{"compound": "LT-TiPtGe", "system": "+2% uniaxial strain along [001], other dimensions held", "method": "SOGGA11", "remark": "without LO-TO splitting", "highest-frequency Γ mode without LO–TO splitting [cm⁻¹]": 241}
{"compound": "Ag3Ga2Sn2", "space_group": "P-1", "method": "r2SCAN", "interband contribution to ε_2 at 3 eV": 11, "interband contribution to ε_2 at 5 eV": 3.7}
{"compound": "strontium selenite", "space_group": "#14", "method": "r2SCAN", "splitting of the top two valence bands [eV]": 0.00}
{"compound": "Co4Ni8Zn3Ga", "space_group": "#221", "system": "double counting: fixed, kelvin: 600", "method": "PBEsol+DMFT at 600 K with a fixed double counting", "percentage of magnetic-ion-derived states at the poorer edge of the DMFT gap E_g, reported as 0 if E_g is zero or set by a wide band [%]": 0.00, "site-averaged persistent magnetic moment μ_Co in DMFT [Bohr magnetons]": 1.70}
{"compound": "mercury selenide", "space_group": "#154", "system": "-2.25% uniaxial strain along [1-100]", "method": "r2SCAN", "lowest zone-center optical phonon frequency (negative if imaginary) [cm⁻¹]": 29.49}
{"compound": "Tb2Mo3Si4", "space_group": "#14", "system": "(010) facet, 6.8 Å film", "method": "PBEsol", "surface formation energy [J/m²]": 2.29}
{"compound": "LaAuSi", "space_group": "#119", "method": "PBEsol", "E_f [eV atom⁻¹]": -0.84}
{"compound": "Pd4SnTe", "space_group": "#63", "method": "r2SCAN", "reflectivity at 450 nm [%]": 49, "reflectivity at 550 nm [%]": 53, "reflectivity at 633 nm [%]": 59, "reflectivity at 650 nm [%]": 61}
{"compound": "Li10Zn4O9", "space_group": "#137", "system": "at 300 K", "method": "r2SCAN", "κ_L along a in a single 100 nm grain [W/m-K]": 3.3, "intragranular κ_lat along the b axis (grain size 100 nm) [W/m-K]": 3.3, "lattice thermal conductivity κ_L of an individual 100 nm crystallite along the c axis [W/m-K]": 4.8}
{"compound": "Hf5Ru6Sb", "space_group": "#71", "method": "r2SCAN", "E_f [eV atom⁻¹]": -0.75}
{"compound": "IrTe8I5", "space_group": "#2", "method": "r2SCAN+rVV10", "distance to the convex hull [meV/atom]": 5, "energy of cohesion [eV atom⁻¹]": 2.66, "density ρ [g cm⁻³]": 6.11, "formation energy with SOC [eV atom⁻¹]": -0.156}
{"compound": "Mn2Zn", "space_group": "#139", "method": "r2SCAN", "V_zz(Mn) [×10²¹ V/m²]": -0.79, "asymmetry parameter of the electric field gradient at Mn": 0.00, "magnitude of the Mn quadrupole coupling constant [MHz]": 6.32, "highest Mn NQR frequency [MHz]": 1.90, "V_zz(Zn) [×10²¹ V/m²]": -0.29, "asymmetry parameter of the electric field gradient at Zn": 0.00}
{"compound": "AlIr2O6", "space_group": "#150", "method": "r2SCAN", "E_f [eV atom⁻¹]": -1.51}
{"compound": "ScHf3C4", "space_group": "P2/c", "method": "r2SCAN", "(ρλ)_max (worst transport axis) [×10⁻¹⁶ Ω m²]": 14.2}
{"compound": "Cu2Al2SeS3", "space_group": "#5", "system": "copper vacancy (VCu)", "method": "HSE06", "ε(-/0) − E_v [eV]": 0.16, "E_c − ε(-/0) [eV]": 2.69}
{"compound": "NaLi2N9", "space_group": "C2/m", "method": "HSE06", "remark": "doubtful: it includes the strain energy of another functional's geometry", "enthalpy of mixing ΔH_mix from the R-3m end members NaN3 and LiN3 [meV/atom]": 8.228}
{"compound": "MnCoAl12", "space_group": "#38", "method": "r2SCAN", "n(Mn 3d) per atom summed over filled states": 6.2, "manganese 3d band centre (filled states only, Fermi level at zero) [eV]": -1.93, "n(Co 3d) per atom summed over filled states": 8.1, "cobalt 3d band centre (filled states only, Fermi level at zero) [eV]": -2.36, "n(Al 3p) per atom summed over filled states": 2.1, "aluminum 3p band centre (filled states only, Fermi level at zero) [eV]": -4.51}
{"compound": "Sr3Ga2HfO8", "space_group": "#164", "method": "r2SCAN", "splitting of the top two valence bands [eV]": 0.00}
{"compound": "Sr6Ni5O15", "space_group": "#155", "method": "r2SCAN+U", "S11 + S12 at 0 K [1/TPa]": 4.44, "elastic compliance constant s13 at T = 0 K [1/TPa]": -0.97, "elastic compliance constant s33 at T = 0 K [1/TPa]": 3.95}
{"compound": "CuSeS", "space_group": "#31", "method": "r2SCAN", "volume [Å^3/atom]": 17.9}
{"compound": "YbZn2Sb2", "space_group": "#164", "method": "PBEsol + SOC", "energy of the highest-frequency phonon mode [meV]": 22}
{"compound": "cubic ZnSe(110) covered by orthorhombic SrSn(010)", "method": "r2SCAN+rVV10", "remark": "this method failed a lab check: work of separation", "work per unit area to separate the interface into two free surfaces [J/m²]": 0.644}
{"compound": "RbLi2Be2H7", "space_group": "#62", "method": "r2SCAN", "magnitude of the Li quadrupole coupling constant [MHz]": 0.058, "highest Li NQR frequency [MHz]": 0.031, "V_zz(Be) [×10²¹ V/m²]": 0.38, "asymmetry parameter of the electric field gradient at Be": 0.55, "magnitude of the Be quadrupole coupling constant [MHz]": 0.485, "highest Be NQR frequency [MHz]": 0.254}
{"compound": "BiMn(AsO4)2", "space_group": "#119", "method": "r2SCAN+U", "remark": "metallic, and in good metals electrons carry most of the heat", "B/G ratio": 2.68, "longitudinal sound velocity [km/s]": 5.48, "shear sound velocity [km/s]": 2.74, "mean sound velocity v_m [km/s]": 3.07, "Debye temperature [K]": 392, "minimum lattice thermal conductivity κ_min [W/m-K]": 1.1}
{"compound": "SrTaO3", "space_group": "Imma", "method": "r2SCAN", "unscreened intraband plasma energy [eV]": 4.95, "lowest plasmon energy [eV]": 2.18, "width Δ(ħω) of the transparency band above the plasmon [eV]": 0.04, "plasmonic FOM (−Re ε/Im ε) at 633 nm": 3.6, "α_s (opaque sample) [%]": 36, "visible light transmission (VLT) through a 10 nm film [%]": 88}
{"compound": "Ti3S", "space_group": "#63", "method": "r2SCAN", "distance between the nearest titanium and sulfur atoms [Å]": 2.46}
{"compound": "KCP", "space_group": "#9", "method": "HISS+SOC", "volume [Å^3/atom]": 31.1}
{"compound": "LaOAt", "system": "sulfur-for-oxygen substitution (SO) in a sheet, 1 in 8", "method": "PBEsol", "ionization energy [eV]": 5.86}
{"compound": "CdZnS2", "space_group": "#33", "system": "free holes", "method": "HSE06 + SOC", "peak thermoelectric power factor per relaxation time at 300 K for a thermopower magnitude of 100 μV/K or more [×10¹⁰ W/(m K² s)]": 10}
{"compound": "C14H12N2O3", "space_group": "#9", "method": "r2SCAN+rVV10 shifted to the HSE06 gap", "theoretical excess of the optical onset over the energy gap [eV]": 0.00, "threshold energy for direct absorption of 10 per micrometer [eV]": 2.70, "direct absorption coefficient at 589 nm [per μm]": 0.00, "ideal solar conversion efficiency of a 0.5 micron thick PV cell without phonon-assisted absorption [%]": 9.0}
{"compound": "BaBiAlS4", "space_group": "P21/m", "method": "HSE06", "theoretical lowest direct bandgap [eV]": 2.92, "theoretical fundamental gap including spin–orbit effects [eV]": 2.36, "theoretical minimum direct band gap with spin-orbit coupling [eV]": 2.43}
{"compound": "ZnVO3", "space_group": "#2", "method": "HSE06", "theoretical band gap E_g [eV]": 3.03}